PET-MAD-S 1.6 (machine-learned potential) run on Rh5Pd [P4/mmm] finished: cell volume V (6 atoms) = 83.71 Å³
HSE06 run on BeTe [P42/mnm] finished: cell volume V (8 atoms) = 187.6 Å³
r2SCAN run on Ni2PdZn8 [C2/m] finished: cell volume V (Z = 2) = 286.4 Å³, volume per atom = 13.02 Å³
PBE run on Hf5CN4 [R-3m] finished: cell volume V (hexagonal axes) = 353.3 Å³, number of atoms in the cell = 30
HSE06 run on Cd2Sb2O7 [C2/m] finished: cell volume V = 346.3 Å³, number of formula units Z = 2
PBEsol run on SrY2B2O7 [R32] finished: cell volume V (hexagonal axes, 36 atoms) = 649.4 Å³, volume per atom = 18.04 Å³
HSE03+SOC run on LaLu2Zn [P4mm] finished: cell volume V (Z = 1) = 114.1 Å³
r2SCAN run on CsCaBi [Pnma] finished: cell volume V (12 atoms) = 503.4 Å³, volume per atom = 41.95 Å³
r²SCAN+U run on Cu3ZnCo4O12 [Im-3] finished: cell volume V = 349.2 Å³, number of formula units Z = 2, volume per atom = 8.730 Å³
PET-OMat-S (machine-learned potential) run on NaNbN2 [R-3m] finished: cell volume V (hexagonal axes) = 147.3 Å³, number of formula units Z = 3
PBE run on In2PN [R3m] finished: cell volume V (hexagonal axes) = 252.0 Å³, number of atoms in the cell = 12
PBEsol run on CsLaGe2O6 [P4/mmm] finished: cell volume V (10 atoms) = 118.9 Å³, volume per atom = 11.89 Å³
MACE-MPA-0 (machine-learned potential) run on AuCu [Pmmn] finished: cell volume V = 60.92 Å³, number of formula units Z = 2
N12 run on BaGa2PbO6 [R-3] finished: cell volume V (hexagonal axes, 30 atoms) = 462.2 Å³
r2SCAN run on ScAuGe [F-43m] finished: cell volume V (12 atoms) = 242.3 Å³, volume per atom = 20.19 Å³
PBEsol run on Zn3Bi2 [P-3m1] finished: cell volume V = 116.8 Å³, number of atoms in the cell = 5
HSE06 run on YbBe11Se12 [P31m] finished: cell volume V (Z = 1) = 453.8 Å³
PBEsol run on AgCuIn2Se4 [Fmm2] finished: cell volume V = 841.8 Å³, number of formula units Z = 4
optB86b-vdW run on Si2H3F5 [R3m] finished: cell volume V (hexagonal axes) = 460.2 Å³, number of atoms in the cell = 30
PBEsol run on Ba2Pd2SiGe5 [Amm2] finished: cell volume V (20 atoms) = 415.7 Å³, volume per atom = 20.78 Å³
PBEsol run on Al5Sb3Se3 [Pmm2] finished: cell volume V = 309.3 Å³, number of formula units Z = 1
PBE+U run on CuCoW2O8 [C2/c] finished: cell volume V = 549.1 Å³, number of atoms in the cell = 48
r²SCAN+SOC run on InAl2As2Sb [Cm] finished: cell volume V = 319.8 Å³, number of atoms in the cell = 12, volume per atom = 26.65 Å³
LDA run on Ag5NiSn2 [Pmm2] finished: cell volume V (8 atoms) = 133.0 Å³